crystal	space group	theory	calculated band gap Eg [eV]
Nb3Ni7B2	R-3m, #166	r2SCAN	0.00
K5AuAs2	P63/mmc, #194	HSE06	1.06